DFT results

When C24H28B2CaN16O2 (P-1) is calculated with r2SCAN+rVV10, the electric field gradient (EFG) V_zz at calcium nuclei is -1.97 ×10²¹ V/m², the calcium electric field gradient (EFG) asymmetry parameter is 0.77, the unsigned quadrupole coupling constant (QCC) of Ca is 1.94 MHz, the max. NQR freq. (Ca) is 0.391 MHz, the electric field gradient (EFG) V_zz at boron nuclei is -0.054 ×10²¹ V/m² and the boron electric field gradient (EFG) asymmetry parameter is 0.68. We ran DFT-r2SCAN on Zr2Mn3Fe (C2) and found that its per-atom electron population of the occupied Zr(4d) states is 3.2, its barycentre of the filled part of the Zr 4d band referenced to the Fermi energy is -1.75 eV, its per-atom electron population of the occupied Mn(3d) states is 5.7, its barycentre of the filled part of the Mn 3d band referenced to the Fermi energy is -2.60 eV, its per-atom electron population of the occupied Fe(3d) states is 6.7 and its barycentre of the filled part of the Fe 3d band referenced to the Fermi energy is -2.34 eV. We ran DFT-r2SCAN on Co4Ni5Pt (Amm2) (+1.8% shear strain between [100] and [001]) and found that its calculated bandgap is 0.00 eV. When Sc6GaAl2 (P4_2/mnm) is calculated with DFT-r2SCAN, the largest magnetic moment from the spin density integrated over an atomic sphere is 0.17 μB. We ran r2SCAN with HSE06 band edges on substitutional dysprosium on the copper site in Cu2MgSiTeSe3 (Cm, No. 8) (remark: further charges may be stable) and found that its no-phonon line energy for hole trapping by the defect in charge state 0 is 1.13 eV, its reorganisation energy λ for hole capture by a centre of charge 0 is 0.50 eV, its mean phonon energy of the q → q + 1 hole-capture transition with q = 0 is 19 meV, its Huang–Rhys factor (lower bound) for hole capture in the 0 charge state is 26.1, its classical hole capture barrier (q = 0) is 0.20 eV and its emission peak energy for radiative hole capture in charge state 0 is 0.63 eV. When Rb2AcUSe4 (P2/m) is calculated with r2SCAN+rVV10, the cohesive energy (E_coh) is 4.63 eV per atom and the D_calc is 5.79 g/cm3. We ran DFT-r2SCAN on Sc3O2Se2 (C2/m) and found that its 3d-projected local density of states at the Fermi level per eV per scandium atom is 0.98, its 2p-projected local density of states at the Fermi level per eV per oxygen atom is 0.075 and its 4p-projected local density of states at the Fermi level per eV per selenium atom is 0.084. We ran HSE06 with spin–orbit coupling on holes in Ag2HgSiSeS3 (Cm) and found that its maximum PF/τ at room temperature is 10 ×10¹⁰ W/(m K² s), its maximum PF/τ at 600 K is 23 ×10¹⁰ W/(m K² s) and its maximum PF/τ at 900 K is 36 ×10¹⁰ W/(m K² s). When CsLa(NH2)4 (Cc) is calculated with DFT-r2SCAN, the E_hull is 0.0 meV/atom, the cohesive energy (E_coh) is 3.61 eV per atom and the D_calc is 2.95 g/cm3. We ran DFT-HSE06 on CuAlTe2 (R3m) (+4.5% uniaxial deformation along [1-100], cell otherwise fixed) and found that its lowest zone-centre optic mode frequency (negative when imaginary) is 43.46 cm^-1. When AgAl5 (Pmmm) is calculated with DFT-r2SCAN, the spectral extent of optical hyperbolicity is 0.00 eV and the absorptive part ε_2 of the interband dielectric function averaged from 800 to 2500 nm is 61. We ran r2SCAN+rVV10 on C5H5AuClOP (Fdd2) and found that its average partial charge on gold by Bader partitioning is 0.13 e, its average partial charge on hydrogen by Bader partitioning is 0.19 e, its average partial charge on carbon by Bader partitioning is -0.20 e, its average partial charge on phosphorus by Bader partitioning is 1.63 e, its average partial charge on oxygen by Bader partitioning is -1.19 e and its average partial charge on chlorine by Bader partitioning is -0.55 e. When CsPbPS4 (Pnma) is calculated with r2SCAN+rVV10, the D_calc is 4.30 g/cm3, the energy above the convex hull of competing phases is -50 meV/atom and the cohesive energy (E_coh) is 3.68 eV per atom. We ran DFT-r2SCAN on V5W2Cr2 (P-1) and found that its electronic density of states at the Fermi level N(E_F) is 0.89 per eV per atom. We ran DFT-r2SCAN on CaPdAu11 (C2/m) and found that its ħω_p (intraband, unscreened) is 5.37 eV, its unscreened plasma energy (minimum over polarisation directions) is 4.27 eV, its plasmonic quality factor −ε_1/ε_2 at 633 nm is 0.68, its solar energy absorption of an opaque layer is 33 %, its VLT (10 nm film) is 35 % and its spectral extent of optical hyperbolicity is 0.00 eV. We ran DFT-r2SCAN on EuPtSb (Pnma) and found that its per-atom electron population of the occupied Eu(5d) states is 1.8, its per-atom electron population of the occupied Eu(4f) states is 6.8, its barycentre of the filled part of the Eu 4f band referenced to the Fermi energy is -0.34 eV, its per-atom electron population of the occupied Pt(5d) states is 9.1, its barycentre of the filled part of the Pt 5d band referenced to the Fermi energy is -3.25 eV and its per-atom electron population of the occupied Sb(5s) states is 1.5.